DFT results

[r2SCAN+rVV10] AuAg5Te4 [C2/m]: N(EF) with SOC = 0.33 per eV per atom
[DFT (r2SCAN)] RhTi4N3 [I4mm]: mass density = 6.38 g/cc, formation energy with respect to competing phases = 85 meV/atom, energy of cohesion = 6.41 eV atom⁻¹, electronic DOS g(EF) = 0.48 per eV per atom
[DFT (r2SCAN)] Ni8ScP2 [C2/m]: plasma frequency = 3.27 eV, vF,rms = 2.74 ×10⁵ m/s, ρλ = 13.6 ×10⁻¹⁶ Ω m², minimum plasma frequency = 2.88 eV, plasma frequency along the direction where it is highest = 3.68 eV, resistivity scaling figure of merit ρλ for the best axis = 11.2 ×10⁻¹⁶ Ω m²
[r2SCAN with HSE06 band edges] BeAg2SiS4 [I-4], antisite silicon on the sulfur sublattice (remark: further charges may be stable): ZPL position for hole capture by a center of charge -1 = 1.79 eV, Franck-Condon shift dFC for capture of a hole by a center of charge -1 = 0.21 eV, mean phonon energy ħω for hole capture at q = -1 = 47 meV, lower limit on the Huang–Rhys factor for hole capture by a center of charge -1 = 4.5, crossing-point barrier for nonradiative multiphonon hole capture by the center in charge state -1 = 2.92 eV, free-to-bound emission peak (radiative hole capture, initial q = -1) = 1.58 eV
[DFT (r2SCAN)] Y5Sc4Pt4 [I4/m]: ΔHf = -0.92 eV atom⁻¹
[Boltzmann equation in r2SCAN+U] RaMn2O(PO4)2 [C2] (remark: without scattering by spins): lattice thermal conductivity anisotropy κ_max/κ_min at 300 K (r2SCAN+U, BTE) = 3.40, lattice thermal conductivity along the least conductive direction at 300 K (BTE, r2SCAN+U) = 1.25 W/(m K), mean phonon thermal conductivity κph at 300 K calculated using r2SCAN with a Hubbard U correction = 2.73 W/(m K)
[DFT (r2SCAN)] MgAg2F5 [Pbcn]: density of electronic states at εF = 0.12 per eV per atom
[DFT (r2SCAN)] NaCl: ΔHf = -2.09 eV atom⁻¹ [expt.: formation enthalpy -413 kJ/mol, or -2.14 eV/atom (NaCl type, 298 K)]
[r2SCAN + SOC] AuV2N [R-3m]: magnetic anisotropy energy density = 1.18 MJ/m³, magnetocrystalline anisotropy (MCA) = 0.18 meV per magnetic atom
[r2SCAN+U] NiCu2O2 [C2/c], for T = 300 K: cubic anharmonicity of the forces at classical thermal amplitudes as a percentage of the harmonic term = 21, % of heat-carrying phonon scattering from 4ph processes = 17, coherence contribution to lattice thermal conductivity in percent = 4
[DFT (r2SCAN)] weberite-type InMgNa2F7: zz component of the Mg electric-field-gradient tensor in its principal axis system = 1.04 ×10²¹ V/m², ηQ(Mg) = 0.58, absolute value of the nuclear quadrupole coupling constant of magnesium = 5.01 MHz, highest pure quadrupole resonance frequency of magnesium = 1.42 MHz, zz component of the In electric-field-gradient tensor in its principal axis system = 7.48 ×10²¹ V/m², ηQ(In) = 0.70
[DFT (r2SCAN)] Rb4B9S9(010) [P-1], Rb3S termination above S, from the bulk band edges: E_vac − E_VBM = 4.79 eV
[DFT (r2SCAN)] IrBa3O7 [P4/mbm]: minimum iridium–oxygen bond distance d_min = 1.86 Å, minimum barium–oxygen bond distance d_min = 2.67 Å
[r2SCAN+rVV10] amorphous aluminum germanium silicon oxide (Ge/(Al+Ge+Si) = 0.4, Si/(Al+Ge+Si) = 0.05) (remark: a learned potential made the glass; this method failed its lab check; its conductivities tend to be low): AF thermal conductivity at 100 K = 0.449 W/(m K), AF thermal conductivity at 150 K = 0.653 W/(m K), AF thermal conductivity at 200 K = 0.801 W/(m K), AF thermal conductivity at 250 K = 0.909 W/(m K), AF thermal conductivity at 400 K = 1.09 W/(m K), AF thermal conductivity at 500 K = 1.15 W/(m K)
[r2SCAN+rVV10] PtTe [R-3m]: unscreened plasma energy of the conduction electrons = 6.24 eV, minimum principal-axis bare plasma energy ħω_p,min = 5.08 eV, first (lowest) plasmon energy = 15.12 eV, LSPR quality factor −ε′/ε″ (λ = 633 nm) = 0.16, absorptance averaged over the solar spectrum in the opaque limit = 37 %, daylight transmittance of a 10 nm film = 23 %
[r2SCAN+rVV10] HgAg2SeCl2 [Cmc21]: absolute value of the nuclear quadrupole coupling constant of chlorine = 5.72 MHz, highest pure quadrupole resonance frequency of chlorine = 3.10 MHz
[vdW-DF-C09] Cu2InCd3Mg2 [C222]: density of states within about 0.2 eV of the Fermi energy = 0.297 states/eV per atom
[DFT (r2SCAN)] Pb2BaCl6 [P-31m]: r2SCAN gap without SOC = 4.05 eV
[r2SCAN+rVV10] MoW3Te6Se2 [P-6m2], for T = 600 K: intragranular κ_lat along the a axis (grain size 100 nm) = 9.2 W/(m K), intragranular κ_lat along the b axis (grain size 100 nm) = 9.2 W/(m K), intragrain lattice thermal conductivity along c for a grain size of 100 nm = 0.26 W/(m K)
[DFT (r2SCAN)] La3AgAl2 [P4/mmm]: Im ε_inter at ħω = 0.5 eV = 27, Im ε_inter at ħω = 0.75 eV = 30, Im ε_inter at ħω = 1 eV = 38, Im ε_inter at ħω = 1.25 eV = 35, Im ε_inter at ħω = 1.5 eV = 38, Im ε_inter at ħω = 2 eV = 21
[vdW-DF3-opt1] hexagonal GeSb4Te7 [P-3m1], Pt substituting for Ge, 1 in 4: ΔE_sub = 0.43 eV
[DFT (r2SCAN)] Ac2PH2Cl [P-3m1]: hydrogen 1s band centre (filled states only, valence band top at zero) = -2.23 eV, number of 3p electrons per chlorine atom in filled states = 5.3, chlorine 3p band centre (filled states only, valence band top at zero) = -4.72 eV
[DFT (LDA)] Y4CdAuZn2 [Pmm2], 1 + 1 superlattice: density of states within about 0.4 eV of the Fermi energy = 0.861 states/eV per atom
[r2SCAN+U+rVV10] FeTeBr7 [P1]: elastic tensor component C11 = 21.3 GPa, elastic tensor component C12 = 8.5 GPa, elastic tensor component C13 = 7.3 GPa, elastic tensor component C22 = 20.9 GPa, elastic tensor component C23 = 7.1 GPa, elastic tensor component C33 = 21.1 GPa
[DFT (LDA)] Al2AsSb [I-42d], biaxially strained by +1.2% in the (001) plane: theoretical bandgap = 1.08 eV
[DFT (r2SCAN)] Na7Be8MnSiO32As7 [P1] (remark: the magnetic order is undecided): largest site-resolved magnetic moment = 4.17 Bohr magnetons, saturation magnetic polarisation Js = 0.09 T, energetic preference for ferromagnetism over the lowest-lying alternative ordering = 0.0 meV per magnetic atom
[DFT (r2SCAN)] Ir3CaSi7 [R-3c]: elastic tensor component C11 = 315 GPa, elastic tensor component C12 = 114 GPa, elastic tensor component C13 = 106 GPa, elastic tensor component C33 = 321 GPa, elastic tensor component C44 = 99.1 GPa, elastic tensor component C14 = -8.6 GPa
[r2SCAN+rVV10 with HSE06 band edges] pyrite-type MgTe2, iodine replacing tellurium: donor level (0/+1) above Ev = 0.48 eV, donor ionization energy (0/+1) = 1.34 eV, acceptor ionization energy (-1/0) = 1.16 eV, acceptor level (-1/0) below Ec = 0.66 eV
[DFT (r2SCAN)] Np2AcLiN4 [Cmcm]: zz component of the Li electric-field-gradient tensor in its principal axis system = 0.04 ×10²¹ V/m², ηQ(Li) = 0.42, absolute value of the nuclear quadrupole coupling constant of lithium = 0.040 MHz, highest pure quadrupole resonance frequency of lithium = 0.021 MHz, zz component of the Ac electric-field-gradient tensor in its principal axis system = -10.4 ×10²¹ V/m², ηQ(Ac) = 0.26
[r2SCAN+U] MnF3 [C2/c]: shear modulus G = 23 GPa, modulus of elasticity = 54 GPa
[DFT (r2SCAN)] Ir2S3 [R-3c]: one-dimensional rms displacement of Ir atoms at 0 K = 0.026 Å, one-dimensional rms displacement of S atoms at 0 K = 0.040 Å
[r2SCAN+DMFT at 600 K with J = 0.9 eV] WTc2O7 [I-4m2], j: 0.9, double counting: following, bands: r2scan, kelvin: 600: magnetic-ion share of the DMFT DOS at the gap edge where that share is smaller (0 if gapless or if a wide band sets the gap) = 0.00 %